Simulation summary

hybrid DFT (HSE06) run on NiRh4 (C2/m) (remark: doubtful) finished: unit-cell volume (Z = 2) = 132.9 Å³
r2SCAN+U run on YAg2CuF8 (P-1) finished: unit-cell volume (Z = 1) = 162.4 Å³
DFT (r2SCAN) run on B2ISc2 (P6_3/mmc) finished: unit-cell volume (10 atoms) = 154.5 Å³, volume per atom = 15.45 Å³
DFT (r2SCAN) run on CdPb2SnTe4 (R-3m) finished: unit-cell volume (hexagonal axes) = 779.1 Å³, number of formula units Z = 3
hybrid DFT (HSE06) run on Al2As2Ga2GeSe (C2) finished: unit-cell volume = 375.3 Å³, number of atoms in the cell = 16
PET-MAD-S 1.6 (machine-learned potential) run on fluorite-type PtAl2 (Fm-3m) finished: unit-cell volume = 206.9 Å³, number of formula units Z = 4
hybrid DFT (HSE06) run on K2PbGeBr6 (R3) finished: unit-cell volume (hexagonal axes) = 1127 Å³, number of atoms in the cell = 30
PET-MAD-S 1.6 (machine-learned potential) run on AlAs2Ga2InSb2 (Amm2) finished: unit-cell volume = 436.1 Å³, number of formula units Z = 2
DFT (PBEsol) run on FeCo2Ni (P4/mmm) finished: unit-cell volume = 42.74 Å³, number of formula units Z = 1
PBE+D3(BJ) run on MoS2Se2V (P-6m2) finished: unit-cell volume (6 atoms) = 109.1 Å³
DFT (r2SCAN) run on Cd2SSe (Pmn2_1) finished: unit-cell volume = 216.9 Å³, number of formula units Z = 2
DFT (LDA) run on SnCdS2 (P4/mmm) finished: unit-cell volume = 84.05 Å³, number of atoms in the cell = 4
PET-OMat-S+D3(BJ) (machine-learned potential) run on Ga2S5Zn2 (P-3m1) finished: unit-cell volume = 157.6 Å³, number of atoms in the cell = 9, volume per atom = 17.51 Å³
DFT (LDA) run on vanadium ditelluride (P-3m1) (remark: doubtful) finished: unit-cell volume (Z = 1) = 67.96 Å³
DFT (r2SCAN) run on CoGa4Sc (Cmcm) finished: unit-cell volume = 376.1 Å³, number of atoms in the cell = 24, volume per atom = 15.67 Å³
DFT (PBEsol) run on N2SiSr (P2_1/c) finished: unit-cell volume (16 atoms) = 218.2 Å³
r2SCAN+D3(BJ)-ATM run on CdSnZn2Te4 (I-4) finished: unit-cell volume = 538.1 Å³, number of atoms in the cell = 16
DFT (r2SCAN) run on In2Si2Sr (I4/mmm) finished: unit-cell volume = 244.6 Å³, number of formula units Z = 2, volume per atom = 24.46 Å³
Stillinger-Weber (force field) run on S3SeZn4 (Pmm2) finished: unit-cell volume = 165.6 Å³, number of formula units Z = 1
DFT (PBEsol) run on lithium thioantimonate (Pmn2_1) finished: unit-cell volume (Z = 2) = 344.1 Å³, volume per atom = 21.51 Å³
DFT (r2SCAN) run on CaNbGa4S (P4/nmm) finished: unit-cell volume = 260.4 Å³, number of atoms in the cell = 14, volume per atom = 18.60 Å³
DFT (r2SCAN) run on As2K2Si (Ibam) finished: unit-cell volume = 592.4 Å³, number of formula units Z = 4
SCAN run on BiIn2 (Fm-3m) finished: unit-cell volume = 408.4 Å³, number of formula units Z = 4
HSE06+D3(BJ) run on AlGa5N3P3 (Cm) finished: unit-cell volume = 362.9 Å³, number of atoms in the cell = 24, volume per atom = 15.12 Å³